Computed values

Formula	Space group	Method	Formation energy [eV/atom]
BaP4	P42/nmc	r²SCAN+rVV10	-0.58